Simulation summary

At the r2SCAN+rVV10 level, Ge3 Se1 Te2 in P-3m1, trigonal shows a total spin moment of 0.00 μB per formula unit.
According to HSE06, InGaSeS in P-3m1 has a net magnetic moment of 0.00 μB/formula unit.
At the r2SCAN level, F12 Pd4 Rb3 in P4/mmm, tetragonal shows a magnetic moment of 0.00 μB/formula unit.
At the r2SCAN level, Al1 C2 K1 O2 Zr4 in P6<sub>3</sub>/mmc, hexagonal shows a total magnetic moment of 0.00 μB per formula unit.
At the PBE level, Co3NiSiGe in Pm (remark: another spin order may be lower) shows a magnetic moment of 1.71 μB per formula unit.
At the HSE06 level, Sc2(CO3)F4 in Amm2 shows a magnetic moment per formula unit of 0.00 μB.
At the RPBE level, Cr3 Mn1 Se4 in P2/m, monoclinic (remark: another spin order may be lower) shows a total magnetic moment per formula unit of 0.76 μB.
At the PBE level, NbMoIr2Si2 in Pmc21 (remark: another spin order may be lower) shows a total magnetic moment of 0.56 μB per formula unit.
At the r2SCAN level, C15 TaCo<sub>2</sub> shows a total magnetic moment of 3.13 μB/formula unit.
According to MGGAC, Cs1 I6 Mn1 Sc1 in P312, trigonal (remark: another spin order may be lower) has a net magnetic moment of 5.00 μB/formula unit.
At the r2SCAN+rVV10 level, Cd4 S3 Se1 in I-42m, tetragonal shows a total spin moment per formula unit of 0.00 μB.
At the PBEsol+SOC level, Fe3 Mn5 in Cmmm, orthorhombic shows a total magnetic moment per formula unit of 0.00 μB.
According to r2SCAN, Mg1 N5 Nb2 Sc1 in Cm, monoclinic has a magnetic moment of 0.00 μB/formula unit.
At the r2SCAN level, In2 Pd1 Pt1 Ti2 in P-6m2, hexagonal shows a net magnetic moment of 0.00 μB per formula unit.
According to r2SCAN, Cu1 Na1 Se3 Ti1 in Cmcm, orthorhombic has a magnetic moment of 0.03 μB/formula unit.
At the PBEsol level, Co1 Ge1 Mn1 in P6<sub>3</sub>/mmc, hexagonal shows a total magnetization per formula unit of 2.80 Bohr magnetons.